First-principles data

- Au2AgRhBa8 [P2/m]: r2SCAN ΔE_hull 12 meV per atom, cohesion energy 3.01 eV atom⁻¹, Fermi-level density of states 0.63 per eV per atom, bare linear specific-heat coefficient γ_b 17.8 mJ/(mol K²), theoretical density 4.95 g/cc, heat of formation with spin-orbit effects included -0.388 eV atom⁻¹
- Y3AgN [Imma]: r2SCAN ΔE_hull 0.0 meV per atom, cohesion energy 4.92 eV atom⁻¹, Fermi-level density of states 0.76 per eV per atom, bare linear specific-heat coefficient γ_b 8.95 mJ/(mol K²), theoretical density 5.96 g/cc
- YbRu4B4 [I41/acd]: r2SCAN ΔE_hull 11 meV per atom, cohesion energy 6.24 eV atom⁻¹, Fermi-level density of states 0.86 per eV per atom, bare linear specific-heat coefficient γ_b 18.27 mJ/(mol K²), theoretical density 9.98 g/cc, heat of formation with spin-orbit effects included -0.469 eV atom⁻¹
- Ga2Ca2BaGe2 [Immm]: r2SCAN ΔE_hull 8 meV per atom, cohesion energy 3.49 eV atom⁻¹, Fermi-level density of states 0.26 per eV per atom, bare linear specific-heat coefficient γ_b 4.34 mJ/(mol K²), theoretical density 4.52 g/cc
- Pt3MnSr2Sb4 [P-4m2]: r2SCAN ΔE_hull 57 meV per atom, cohesion energy 4.22 eV atom⁻¹, Fermi-level density of states 0.31 per eV per atom, bare linear specific-heat coefficient γ_b 7.3 mJ/(mol K²), theoretical density 9.15 g/cc, heat of formation with spin-orbit effects included -0.792 eV atom⁻¹
- Zr2YLa [P4mm]: r2SCAN ΔE_hull 147 meV per atom, cohesion energy 4.71 eV atom⁻¹, Fermi-level density of states 1.04 per eV per atom, bare linear specific-heat coefficient γ_b 9.84 mJ/(mol K²), theoretical density 5.78 g/cc
- AgSr2GeSi2 [Fmmm]: r2SCAN ΔE_hull 1 meV per atom, cohesion energy 3.83 eV atom⁻¹, Fermi-level density of states 0.12 per eV per atom, bare linear specific-heat coefficient γ_b 1.74 mJ/(mol K²), theoretical density 4.68 g/cc
- Al4NiCa [Pmma]: r2SCAN ΔE_hull 4 meV per atom, cohesion energy 3.97 eV atom⁻¹, Fermi-level density of states 0.22 per eV per atom, bare linear specific-heat coefficient γ_b 3.06 mJ/(mol K²), theoretical density 3.28 g/cc
- PbTlK2Cl6 [P21/c]: r²SCAN+rVV10 ΔE_hull 75 meV per atom, cohesion energy 3.14 eV atom⁻¹, Fermi-level density of states 0.18 per eV per atom, bare linear specific-heat coefficient γ_b 4.3 mJ/(mol K²), theoretical density 3.88 g/cc, heat of formation with spin-orbit effects included -1.580 eV atom⁻¹
- Bi2AuPd2 [C2/m]: r2SCAN ΔE_hull 89 meV per atom, cohesion energy 3.39 eV atom⁻¹, Fermi-level density of states 0.44 per eV per atom, bare linear specific-heat coefficient γ_b 5.25 mJ/(mol K²), theoretical density 12.78 g/cc, heat of formation with spin-orbit effects included -0.094 eV atom⁻¹
- Cs3Mo6O38P10 [P-1]: r²SCAN+U ΔE_hull 0.0 meV per atom, Fermi-level density of states 0.07 per eV per atom, bare linear specific-heat coefficient γ_b 8.5 mJ/(mol K²), theoretical density 3.69 g/cc
- RhFe4Hf5 [P4/mmm]: r2SCAN ΔE_hull 45 meV per atom, cohesion energy 5.89 eV atom⁻¹, Fermi-level density of states 0.38 per eV per atom, bare linear specific-heat coefficient γ_b 9.0 mJ/(mol K²), theoretical density 12.77 g/cc, heat of formation with spin-orbit effects included -0.312 eV atom⁻¹